## AlAs–GaAs heterointerface (substrate: AlAs(001))
HSE06 + SOC results
conduction band lineup (GaAs measured from AlAs): -0.118 eV
valence band lineup (AlAs measured from GaAs): -0.603 eV
calculated band gap E_g of AlAs: 1.99 eV
calculated band gap E_g of GaAs: 1.27 eV
measured: the interface of GaAs with AlAs: conduction band offset = 0.29 eV (AlAs's edge is the higher, 300 K), valence band offset = 0.5 eV (in size, film, approximate value, MBE grown)

## CuInMg2S4 (I-42m, No. 121), Mg-on-Cu antisite defect (MgCu)
r2SCAN with HSE06 band edges results
remark: further charges may be stable
number of singly occupied orbitals in the +1 charge state: 0.00
number of singly occupied orbitals in the 0 charge state: 1

## PtTa4Zr9 (P6_3/mmc, No. 194)
r²SCAN results
ħω_p: 1.80 eV
root mean square (RMS) electron velocity on the Fermi surface: 1.51 ×10⁵ m/s
ρ·λ: 25.7 ×10⁻¹⁶ Ω m²
minimum unscreened plasma frequency: 1.52 eV
highest plasma frequency ω_p in any direction: 2.25 eV
ρλ along the most favorable axis: 17.7 ×10⁻¹⁶ Ω m²

## B5H2K3O10 (C2, No. 5)
r2SCANh results
volume per atom: 11.7 Å³ per atom